DFT results

formula	symmetry	functional	remark	result
IrNTe	P21/c	PET-MAD-S 1.6 (machine-learned potential)	-	volume of the unit cell (12 atoms) 188.2 Å³
Ta9Zn	Cmmm, orthorhombic	r2SCAN	-	unit cell volume 353.4 Å³; number of atoms in the cell 20
Mg15La6Mn8C	Fm-3m, cubic	PBE	-	unit cell volume (120 atoms) 2768 Å³
In	I4/mmm, tetragonal	PBE+D4	-	volume of the unit cell (2 atoms) 52.16 Å³
ReNi2Zn	Pmmm, orthorhombic	PET-OMat-S (machine-learned potential)	-	unit cell volume (Z = 1) 50.30 Å³; volume per atom 12.57 Å³
Li2CaMg3Au6	Cmmm, orthorhombic	PBEsol	doubtful: it relaxed to a cell whose proportions differ from the given one's by over 8%	unit cell volume 423.3 Å³; number of atoms in the cell 24
EuF2	P4/nmm, tetragonal	r2SCAN	-	unit-cell volume 89.40 Å³; number of formula units Z 2; volume per atom 14.90 Å³
LiTl2CuSe4	I-4, tetragonal	r2SCAN+rVV10	-	unit-cell volume 415.4 Å³; number of formula units Z 2
Pt3Cd	Pm-3m	r2SCAN+rVV10	-	unit cell volume 63.97 Å³; number of atoms in the cell 4
Ta3Nb4W2	C2/m, monoclinic	r2SCAN	-	volume of the conventional unit cell (Z = 2) 314.3 Å³
K2ZrAs2	Ibam, orthorhombic	r2SCAN+rVV10	-	conventional cell volume (Z = 4) 673.4 Å³; volume per atom 33.67 Å³
Cs2KAt3	P-3m1	PET-MAD-S 1.6 (machine-learned potential)	doubtful: it relaxed to a cell whose proportions differ from the given one's by over 8%	volume of the unit cell 352.1 Å³; number of formula units Z 1